First-principles data

- Ba3Sc3Ge2SbO14 (space group P321, No. 150): PBEsol volume of the unit cell 353.4 Å³, number of formula units Z 1
- Pb2ZnSSe2 (space group P-3m1, No. 164): r2SCAN+rVV10 volume of the unit cell (Z = 1) 145.8 Å³, volume per atom 24.30 Å³
- CuRh2Se4 (space group Fd-3m): r²SCAN volume of the unit cell 1094 Å³, number of atoms in the cell 56
- gray elemental selenium: r2SCAN+D3(BJ) volume of the unit cell 81.04 Å³, number of atoms in the cell 3
- Rb2LiBi (space group Cmcm, No. 63): r2SCAN+rVV10 volume of the unit cell 647.5 Å³, number of atoms in the cell 16
- Co4N (tetracobalt nitride) (space group P-43m, No. 215): MACE-MPA-0 (machine-learned potential) volume of the unit cell (5 atoms) 52.96 Å³
- Ni2Sc2O7 (space group Fd-3m, No. 227): r2SCAN+U volume of the unit cell 844.8 Å³, number of atoms in the cell 88
- OsO2 (osmium(IV) oxide) (space group P4_2/mnm, No. 136): vdW-DF-C09 volume of the unit cell 63.72 Å³, number of formula units Z 2